{"compound": "zinc indium phosphide (ZnInP)", "space_group": "R-3m, #166", "method": "r2SCAN", "unscreened intraband plasma energy [eV]": 3.79, "unscreened plasma energy (minimum over polarisation directions) [eV]": 3.13, "position of the lowest plasmon resonance [eV]": 0.85, "spectral width of the transmission window above the plasmon [eV]": 0.00, "α_s (opaque sample) [%]": 47, "visible light transmission (VLT) through a 10 nm film [%]": 16}
{"compound": "Hf-Ag-Zn compound Hf8AgZn3", "space_group": "P4/mmm, #123", "method": "r2SCAN", "unscreened intraband plasma energy [eV]": 3.43, "unscreened plasma energy (minimum over polarisation directions) [eV]": 1.95, "position of the lowest plasmon resonance [eV]": 15.73, "α_s (opaque sample) [%]": 46, "visible light transmission (VLT) through a 10 nm film [%]": 21, "width of the hyperbolic region [eV]": 0.00}